| Crystal | Symmetry | Functional | Result |
|---|---|---|---|
| In2HfI6 | R-3 | r2SCAN+rVV10 | electron effective mass mn* (density of states) 4.3 m0; CB effective density of states at 300 K 2.2e+20 cm^-3; E_CB2 − E_CB1 0.00 eV; hole mass 1.1 m0; mdh* 4.8 m0; effective density of states in the valence band at 300 K 2.6e+20 cm^-3 |
| C16H12N4O22Rb2U | P-1 | r2SCAN+U | electron effective mass mn* (density of states) 19 m0; CB effective density of states at 300 K 2.1e+21 cm^-3; E_CB2 − E_CB1 0.08 eV; hole mass 12 m0; mdh* 9.9 m0; effective density of states in the valence band at 300 K 7.8e+20 cm^-3 |
| CuMgScS3 | P21/m | r2SCAN meta-GGA | electron effective mass mn* (density of states) 0.82 m0; CB effective density of states at 300 K 1.9e+19 cm^-3; E_CB2 − E_CB1 0.32 eV; hole mass 0.89 m0; mdh* 2.4 m0; effective density of states in the valence band at 300 K 9.3e+19 cm^-3 |
| Na5Li3Br8 | R-3m | r2SCAN meta-GGA | electron effective mass mn* (density of states) 0.34 m0; CB effective density of states at 300 K 5.1e+18 cm^-3; E_CB2 − E_CB1 1.29 eV; hole mass 2.2 m0; mdh* 6.6 m0; effective density of states in the valence band at 300 K 4.2e+20 cm^-3 |
| Tl2PbHgBr4 | C2/m | r2SCAN+rVV10 | electron effective mass mn* (density of states) 0.55 m0; CB effective density of states at 300 K 1e+19 cm^-3; E_CB2 − E_CB1 1.13 eV; hole mass 0.55 m0; mdh* 0.63 m0; effective density of states in the valence band at 300 K 1.3e+19 cm^-3 |
| Ra3ZnNb2O9 | P-3m1 | r2SCAN meta-GGA | electron effective mass mn* (density of states) 1.4 m0; CB effective density of states at 300 K 3.9e+19 cm^-3; E_CB2 − E_CB1 0.13 eV; hole mass 2.0 m0; mdh* 5.0 m0; effective density of states in the valence band at 300 K 2.8e+20 cm^-3 |
| C13H13NO4 | P-1 | r2SCAN+rVV10 | electron effective mass mn* (density of states) 8.4 m0; CB effective density of states at 300 K 6.1e+20 cm^-3; E_CB2 − E_CB1 0.00 eV; mdh* 21 m0; effective density of states in the valence band at 300 K 2.4e+21 cm^-3; energy separation ΔE to the next valence band 0.00 eV |
| Ba2CmMoO6 | P-1 | r2SCAN+U | electron effective mass mn* (density of states) 2.0 m0; CB effective density of states at 300 K 7e+19 cm^-3; splitting between the lowest CB and the next like-spin CB 0.00 eV; hole mass 2.2 m0; mdh* 3.1 m0; effective density of states in the valence band at 300 K 1.4e+20 cm^-3 |
| Cs3Sc2NpS6 | C2/m | r2SCAN+rVV10 | electron effective mass mn* (density of states) 0.85 m0; CB effective density of states at 300 K 2e+19 cm^-3; splitting between the lowest CB and the next like-spin CB 0.04 eV; hole mass 4.6 m0; mdh* 4.6 m0; effective density of states in the valence band at 300 K 2.5e+20 cm^-3 |
| K3NdY2Se6 | C2/m | r2SCAN+rVV10 | electron effective mass mn* (density of states) 1.4 m0; CB effective density of states at 300 K 4.1e+19 cm^-3; E_CB2 − E_CB1 0.36 eV; hole mass 0.73 m0; mdh* 1.4 m0; effective density of states in the valence band at 300 K 4.1e+19 cm^-3 |
| Bi6O5F8 | P1 | r2SCAN meta-GGA | electron effective mass mn* (density of states) 0.77 m0; CB effective density of states at 300 K 1.7e+19 cm^-3; E_CB2 − E_CB1 0.69 eV; hole mass 14 m0; mdh* 12 m0; effective density of states in the valence band at 300 K 1e+21 cm^-3 |
| Y6MnGe2S14 | P3 | r2SCAN meta-GGA | electron effective mass mn* (density of states) 6.4 m0; CB effective density of states at 300 K 4.1e+20 cm^-3; splitting between the lowest CB and the next like-spin CB 0.04 eV; hole mass 24 m0; mdh* 15 m0; effective density of states in the valence band at 300 K 1.5e+21 cm^-3 |
| AgMo3O4(PO4)3 | P-1 | r2SCAN+U | electron effective mass mn* (density of states) 8.9 m0; CB effective density of states at 300 K 6.6e+20 cm^-3; splitting between the lowest CB and the next like-spin CB 0.00 eV; hole mass 49 m0; mdh* 13 m0; effective density of states in the valence band at 300 K 1.2e+21 cm^-3 |
| Cs2CeP2S7 | C2 | r2SCAN+rVV10 | electron effective mass mn* (density of states) 7.7 m0; CB effective density of states at 300 K 5.4e+20 cm^-3; splitting between the lowest CB and the next like-spin CB 0.01 eV; absolute energy difference between the majority- and minority-spin conduction band edges 0.50 eV; mdh* 14 m0; effective density of states in the valence band at 300 K 1.3e+21 cm^-3 |
| Rb5SrNbP4 | Cc | r2SCAN+rVV10 | electron effective mass mn* (density of states) 4.1 m0; CB effective density of states at 300 K 2e+20 cm^-3; E_CB2 − E_CB1 0.42 eV; hole mass 3.6 m0; mdh* 3.3 m0; effective density of states in the valence band at 300 K 1.5e+20 cm^-3 |
| CH8BLiN2O | C2/c | r2SCAN+rVV10 | electron effective mass mn* (density of states) 3.5 m0; CB effective density of states at 300 K 1.6e+20 cm^-3; E_CB2 − E_CB1 0.00 eV; hole mass 14 m0; mdh* 15 m0; effective density of states in the valence band at 300 K 1.4e+21 cm^-3 |
| α-PtO2 | P-3m1 | r2SCAN+rVV10 | electron effective mass mn* (density of states) 3.3 m0; CB effective density of states at 300 K 1.5e+20 cm^-3; E_CB2 − E_CB1 1.31 eV; hole mass 2.5 m0; mdh* 10 m0; effective density of states in the valence band at 300 K 8.2e+20 cm^-3 |
| MgHgSe2 | R3m | r2SCAN+rVV10 | electron effective mass mn* (density of states) 0.084 m0; CB effective density of states at 300 K 6.1e+17 cm^-3; E_CB2 − E_CB1 2.53 eV; hole mass 0.68 m0; mdh* 1.7 m0; effective density of states in the valence band at 300 K 5.4e+19 cm^-3 |
| K3TlCe2Se6 | C2/m | r2SCAN+rVV10 | electron effective mass mn* (density of states) 26 m0; CB effective density of states at 300 K 3.3e+21 cm^-3; E_CB2 − E_CB1 0.00 eV; hole mass 4.1 m0; mdh* 5.3 m0; effective density of states in the valence band at 300 K 3.1e+20 cm^-3 |
| BaNpTaO6 | P-31c | r2SCAN meta-GGA | electron effective mass mn* (density of states) 11 m0; CB effective density of states at 300 K 8.7e+20 cm^-3; splitting between the lowest CB and the next like-spin CB 0.00 eV; absolute energy difference between the majority- and minority-spin conduction band edges 0.60 eV; hole mass 10 m0; mdh* 4.9 m0 |
| perovskite CaCoH3 | - | r2SCAN meta-GGA | electron effective mass mn* (density of states) 4.7 m0; CB effective density of states at 300 K 2.6e+20 cm^-3; splitting between the lowest CB and the next like-spin CB 1.01 eV; hole mass 13 m0; mdh* 39 m0; effective density of states in the valence band at 300 K 6e+21 cm^-3 |
| MgCr2SnSe6 | R3 | r2SCAN meta-GGA | electron effective mass mn* (density of states) 0.99 m0; CB effective density of states at 300 K 2.5e+19 cm^-3; splitting between the lowest CB and the next like-spin CB 0.46 eV; absolute energy difference between the majority- and minority-spin conduction band edges 0.44 eV; hole mass 1.4 m0; mdh* 2.9 m0 |
| C9H12N2O7S | P-1 | r2SCAN+rVV10 | electron effective mass mn* (density of states) 12 m0; CB effective density of states at 300 K 1.1e+21 cm^-3; E_CB2 − E_CB1 0.28 eV; hole mass 13 m0; mdh* 12 m0; effective density of states in the valence band at 300 K 9.8e+20 cm^-3 |
| lead vanadate fluorapatite (Pb5V3O12F) | - | r2SCAN meta-GGA | electron effective mass mn* (density of states) 4.1 m0; CB effective density of states at 300 K 2.1e+20 cm^-3; E_CB2 − E_CB1 0.10 eV; hole mass 5.0 m0; mdh* 9.4 m0; effective density of states in the valence band at 300 K 7.2e+20 cm^-3 |